Crystal  Symmetry  Theory  DOS effective mass of electrons in the n region [m_e]  Calculated offset of the lowest direct gap above the band gap [eV]
tetragonal ZnMgS₂  P4̄m2  HSE06 with spin-orbit coupling  0.25  0.00